{"formula": "CsCaUBr6", "sg": "P-31c", "xc": "r²SCAN+U shifted to the HSE06 gap", "E_onset (direct absorption, α = 1/μm) [eV]": 3.34, "computed absorption onset energy minus bandgap [eV]": 0.00, "E_onset (direct absorption, α = 10/μm) [eV]": 3.63, "direct absorption coefficient at 589 nm [per μm]": 0.00, "limiting efficiency of a 0.5-micrometre-thick solar cell based on the direct absorption spectrum [%]": 1.7}
{"formula": "LaMn2Ir3", "sg": "P6/mmm", "xc": "r2SCAN", "La 5d contribution to N(EF) in states per eV per La atom": 0.22, "La 4f contribution to N(EF) in states per eV per La atom": 0.082, "Mn 3d contribution to N(EF) in states per eV per Mn atom": 0.45, "Ir 5d contribution to N(EF) in states per eV per Ir atom": 0.53}
{"formula": "Al2BeO4", "sg": "#227", "case": "(100) surface", "xc": "r2SCAN", "surface ionisation energy [eV]": 6.48}
{"formula": "Nb3O10Sr4", "sg": "#139", "xc": "r2SCAN", "computed energy gap [eV]": 0.00}
{"formula": "GaSc2Si", "sg": "#38", "xc": "r2SCAN", "E_f [eV atom⁻¹]": -0.79}
{"formula": "HMg2O5P", "sg": "#62", "xc": "r2SCAN", "Mg phonon band center [cm^-1]": 328, "H phonon band center [cm^-1]": 1683, "P phonon band center [cm^-1]": 659, "O phonon band center [cm^-1]": 502}
{"formula": "CoLa6Ru2", "sg": "#14", "xc": "r2SCAN", "abs(CQ) for Ru [MHz]": 101, "maximum ruthenium nuclear quadrupole resonance (NQR) frequency [MHz]": 30.3}
{"formula": "I4/mmm Na4OI2(001) on P42/nmc HfO2(001)", "xc": "r²SCAN+rVV10", "work of separation per unit area [J/m²]": 0.238, "shortest nearest-neighbour distance across the interface [Å]": 2.78, "interface dipole Δ [eV]": -0.374}
{"formula": "tetragonal PbTiO3", "sg": "P4mm", "case": "on the r2SCAN structure", "xc": "B3LYP", "remark": "it relaxed far from the starting structure", "computed minimum direct energy gap [eV]": 4.52}
{"formula": "LaMnO6RuSr", "sg": "#7", "xc": "r²SCAN+U shifted to the HSE06 gap", "computed absorption onset energy minus bandgap [eV]": 0.02, "E_onset (direct absorption, α = 10/μm) [eV]": 1.19, "direct absorption coefficient at 589 nm [per μm]": 9.6, "limiting efficiency of a 0.5-micrometre-thick solar cell based on the direct absorption spectrum [%]": 30.2}
{"formula": "AuCu4", "sg": "#139", "xc": "r2SCAN", "bulk modulus K [GPa]": 158}
{"formula": "In2O6Te", "sg": "#149", "case": "temperature: 300", "xc": "Boltzmann equation in PET-MAD, on a structure that the potential relaxed and DFT didn't", "direction-averaged lattice thermal conductivity at 300 K from the phonon BTE with a machine-learning interatomic potential [W/(m K)]": 9.70, "largest principal value of the lattice thermal conductivity tensor at 300 K (machine learning interatomic potential, phonon BTE) [W/(m K)]": 10.11, "lattice thermal conductivity along the least conductive direction at 300 K (BTE, machine-learned potential) [W/(m K)]": 8.86, "max/min LTC anisotropy at 300 K (MLIP-BTE)": 1.14, "orientation-averaged phonon thermal conductivity at 300 K excluding phonon-isotope scattering (BTE with MLIP force constants) [W/(m K)]": 9.76, "MLIP-predicted mean relative line width of the phonon modes at 300 K from the Peierls-Boltzmann equation [%]": 1.21}
{"formula": "InMg5Zn2", "sg": "#140", "xc": "r2SCAN", "occupation n_3d per Zn atom": 10, "DOS-weighted average of E − EF over occupied Zn 3d states [eV]": -7.70, "occupation n_5s per In atom": 1.7, "DOS-weighted average of E − EF over occupied In 5s states [eV]": -5.90, "occupation n_5p per In atom": 3.8, "DOS-weighted average of E − EF over occupied In 5p states [eV]": -2.50}
{"formula": "Hf7O16Pb2", "sg": "#148", "xc": "MN12-SX", "computed energy gap [eV]": 4.50}
{"formula": "ILaN", "sg": "#12", "xc": "r²SCAN+rVV10", "N–N nearest-neighbor distance [Å]": 1.40, "La–N nearest-neighbor distance [Å]": 2.37, "La–I nearest-neighbor distance [Å]": 3.26}
{"formula": "GaGeMn2Ru4", "sg": "#166", "xc": "r²SCAN+SOC", "mL(Mn) with spins along the a direction [Bohr magnetons]": 0.032}